Calculated properties

| compound | space group | theory | remark | result |
|---|---|---|---|---|
| KTlHfF6 | P312 | vdW-DF3-opt2 | - | lowest optical-branch frequency at the BZ center (negative for an imaginary mode) -41.94 cm⁻¹ |
| MoP2(010)/ZnO(10-10) interface | - | r2SCAN+rVV10 | - | shortest distance across the interface 1.67 Å; interface dipole 0.57 eV |
| CrGa2 | P6/mmm | HISS | - | mean atomic volume 16.6 Å3/atom |
| amorphous Si58Mg21P21 oxide | - | r2SCAN+rVV10 | a learned potential made the glass | mass density 2.470 g/cm^3; E-modulus 68.590 GPa; cation coordination number (mean) 4.129; bond length (mean) 1.696 Å; formation energy -2.821 eV/atom |